First-principles data

According to PBEsol+DMFT at 600 K, paramagnetic, Fe5O8 (P21/c) (double counting: following, bands: pbesol, kelvin: 600) has an Eg (DMFT, paramagnetic) of 0.6 eV, a largest long-time local moment (z component, paramagnetic DMFT) of 4.69 μB and a largest single-axis instantaneous local moment from dynamical mean-field theory of 4.72 μB.

At the r2SCAN+DMFT at 600 K, paramagnetic level, VSiO3 (R-3) (double counting: following, bands: r2scan, kelvin: 600) shows an Eg (DMFT, paramagnetic) of 3.2 eV, a largest long-time local moment (z component, paramagnetic DMFT) of 2.89 μB and a largest single-axis instantaneous local moment from dynamical mean-field theory of 2.96 μB.